First-principles data

Q: What does r²SCAN+rVV10 give for Fm-3m Ni(111) on Fm-3m NiO(100)?
A: The d_min (film–substrate) is 2.06 Å and the interface dipole Δ is 1.10 eV.

Task: estimate the r2SCAN meta-GGA result for Cd3HgS3Te (P3m1).
Answer: lowest Γ-point phonon frequency excluding acoustic modes (imaginary reported as negative) 24.59 cm⁻¹

Task: estimate the r2SCAN meta-GGA result for Ba2Ag5Al5 (Pmmm).
Answer: interband imaginary permittivity ε″ at 0.5 eV 57, interband imaginary permittivity ε″ at 0.75 eV 31, interband imaginary permittivity ε″ at 1 eV 22, interband imaginary permittivity ε″ at 1.25 eV 23, interband imaginary permittivity ε″ at 1.5 eV 23 and interband imaginary permittivity ε″ at 2 eV 19

Task: estimate the DFT (PBEsol) result for Ca2PdCuAl4 (Amm2).
Answer: E_f -0.51 eV per atom

Q: What does r²SCAN+U+rVV10 give for K2AgMnBr5 (Cmc2_1)?
A: The Bader volume averaged over K sites is 20.9 Å3, the Bader volume averaged over Ag sites is 21.6 Å3, the Bader volume averaged over Mn sites is 13.5 Å3 and the Bader volume averaged over Br sites is 36.8 Å3.

Q: What does r²SCAN+rVV10 with HSE06 band edges give for a film of orthorhombic Na2PtO2(001) on trigonal Si3N4(10-10)?
A: The valence band discontinuity ΔE_v (positive if higher in Na2PtO2) is -0.632 eV and the conduction band discontinuity ΔE_c (positive if higher in Na2PtO2) is -3.59 eV.

Q: What does r2SCAN meta-GGA give for Ta6O (C2/m) ((001) in-plane biaxial strain of -1.2%)?
A: The theoretical band gap E_g is 0.00 eV.

Q: What does r2SCAN meta-GGA give for Sr3Rh7Ga2 (R-3m)?
A: The interband imaginary permittivity ε″ at 3 eV is 9.2 and the interband imaginary permittivity ε″ at 5 eV is 5.8.

Task: estimate the SCAN+rVV10 result for 3R-InAgO2.
Answer: reciprocal of the direction-averaged inverse hole effective mass 1.261 m_e

Q: What does r2SCAN meta-GGA give for Hf on In's site next to Ti on In's site in bixbyite In2O3 (Ia-3)?
A: The E_b ((Hf_In-Ti_In)^2+ formed from Hf_In^+ + Ti_In^+, positive if bound) is -0.24 eV.

Task: estimate the r²SCAN+rVV10 result for ordered K0.5Li0.5NpBr4 (P-1).
Answer: energy above the convex hull 96 meV/atom, atomisation energy per atom 3.86 eV per atom, D_calc 4.73 g/cm^3 and DFT+SOC formation energy -1.797 eV per atom

Task: estimate the r²SCAN+rVV10 result for CaHBr (P4/nmm) (at 300 K).
Answer: median v_g of heat-carrying phonons along the κ_max direction 2.0 km s⁻¹ and median lifetime of phonons carrying heat along the best-conducting direction 6.6 ps

When AlPO4 (phase not stated) is measured, the density is 2.59 g/cm³ (288 to 298 K).
Task: estimate the r2SCAN meta-GGA result for aluminum phosphate (AlPO4) (P4_2/mmc).
Answer: D_calc 1.93 g/cm^3, signed distance to the hull of all other phases (positive above) 318 meV/atom and atomisation energy per atom 5.60 eV per atom

Q: What does r²SCAN+rVV10 give for P-3m1 Ti2O(0001) on R-3m LaCuO2(01-12)?
A: The d_min (film–substrate) is 1.95 Å and the interface dipole Δ is 2.30 eV.

Q: What does r²SCAN+rVV10 give for Rb2PbSnCl6 (P2_1/c)?
A: The EFG V_zz (Rb) is -1.60 ×10²¹ V/m², the EFG asymmetry parameter η at the Rb site is 0.16, the magnitude of e²qQ/h at the Rb site is 5.17 MHz, the highest NQR transition frequency for Rb is 2.60 MHz, the EFG V_zz (Pb) is 2.02 ×10²¹ V/m² and the EFG asymmetry parameter η at the Pb site is 0.94.

Q: What does r²SCAN+rVV10 give for NaB6C6N12H30I (R-3)?
A: The EFG V_zz (Na) is -0.029 ×10²¹ V/m², the EFG asymmetry parameter η at the Na site is 0.00, the magnitude of e²qQ/h at the Na site is 0.073 MHz, the highest NQR transition frequency for Na is 0.037 MHz, the EFG V_zz (B) is 1.40 ×10²¹ V/m² and the EFG asymmetry parameter η at the B site is 0.96.

Q: What does r2SCAN meta-GGA give for the (100) surface of Rb2CuAuCl6 (I4/mmm) (7.0 Å film)?
A: The theoretical min. direct gap is 1.110 eV.

Task: estimate the r2SCAN meta-GGA result for Pd2GeSb (Pmc2_1).
Answer: Sb 5s electron count per atom (filled states) 1.6, occupied Sb 5s band center relative to the Fermi level -9.94 eV, Sb 5p electron count per atom (filled states) 3.2 and occupied Sb 5p band center relative to the Fermi level -4.08 eV

Q: What does r2SCAN meta-GGA give for ZrCuAgAl (F-43m)?
A: The bulk modulus B is 132 GPa.

Task: estimate the r²SCAN+rVV10 result for Rb5KBr6 (C2/m).
Answer: electron effective mass for density of states calculations 0.38 m_e, conduction-band effective DOS at 300 K 5.9e+18 cm^-3, E_CB2 − E_CB1 1.84 eV, hole effective mass 3.2 m_e, valence-band density-of-states effective mass 6.3 m_e and effective density of states in the valence band at 300 K 3.9e+20 cm^-3

Task: estimate the r2SCAN meta-GGA result for stannite Ag2CoSnS4.
Answer: atomic volume 22.4 Å³/atom

Task: estimate the r2SCAN meta-GGA result for kappa-Co3AlC (Pm-3m).
Answer: 11 component of the elastic stiffness tensor in Voigt notation 440 GPa, 12 component of the elastic stiffness tensor in Voigt notation 115 GPa and 44 component of the elastic stiffness tensor in Voigt notation 101 GPa

Q: What does r²SCAN+rVV10 and r²SCAN give for low-temperature trithallium lead pentabromide (remark: signs depend on the cell's orientation)?
A: The piezoelectric coefficient d14 is -0.1 pC/N, the piezoelectric coefficient d25 is 7.6 pC/N and the piezoelectric coefficient d36 is -0.5 pC/N.

Q: What does optB88-vdW give for C3H6N10O3 (P1) (at 2 GPa)?
A: The reciprocal of the direction-averaged inverse hole effective mass is 1.818 m_e.